{"formula": "Na3PaSc2Te6", "sg": "No. 12", "xc": "HSE06 hybrid DFT", "calculated band gap [eV]": 0.00}